Calculated properties

formula; symmetry; system; functional; remark; result
Na14Cd2O9; P-3; O vacancy, site 1a at 0 0 0; DD-RSH-CAM; further charges may be stable; "(2+/+) level relative to the valence band maximum 2.84 eV; (2+/+) level's depth below the conduction band minimum 2.03 eV; (+/0) level relative to the valence band maximum 3.88 eV; (+/0) level's depth below the conduction band minimum 0.99 eV"
Ca₈AsP₃I₄; R3̄m; I-on-As antisite defect (I(As)); r2SCAN+rVV10 with HSE06 band edges; further charges may be stable; "(2+/+) level relative to the valence band maximum 2.09 eV; (2+/+) level's depth below the conduction band minimum 0.17 eV"
brannerite-type CdV₂O₆; -; vanadium vacancy (Vac(V)); HSE06 hybrid DFT; -; "(+/0) level relative to the valence band maximum 0.99 eV; (+/0) level's depth below the conduction band minimum 2.69 eV; (0/-) level relative to the valence band maximum 1.52 eV; (0/-) level's depth below the conduction band minimum 2.17 eV; (-/2-) level relative to the valence band maximum 2.59 eV; (-/2-) level's depth below the conduction band minimum 1.09 eV"
Rb₂Li₂SiO₄; P1̄; Ce-for-Li substitution (Ce(Li)), crystallographic site 2i, (x, y, z) = (0.2, 0.59, 0.42); r2SCAN with HSE06 band edges; -; "(3+/2+) level relative to the valence band maximum 0.66 eV; (3+/2+) level's depth below the conduction band minimum 5.07 eV; (2+/+) level relative to the valence band maximum 4.06 eV; (2+/+) level's depth below the conduction band minimum 1.67 eV; (+/0) level relative to the valence band maximum 5.03 eV; (+/0) level's depth below the conduction band minimum 0.70 eV"